[DFT-r2SCAN] FeNi4Pt7 (space group P-1): energy above the convex hull = 59 meV atom⁻¹, cohesive energy = 5.39 eV/atom, total density of states (TDOS) at E_F = 0.82 per eV per atom, band-structure Sommerfeld coefficient γ_band = 23.0 mJ/(mol K²), ρ = 16.72 g/cc, E_form (SOC) = -0.130 eV/atom
[DFT-r2SCAN] YCuSnSe3 (space group P21/m): heat capacity at 50 K and constant volume = 66.0 J/(mol K), heat capacity at 100 K and constant volume = 114.6 J/(mol K), heat capacity at 200 K and constant volume = 139.2 J/(mol K), heat capacity at 298 K and constant volume = 144.6 J/(mol K), heat capacity at 600 K and constant volume = 148.2 J/(mol K), heat capacity at 1000 K and constant volume = 149.4 J/(mol K)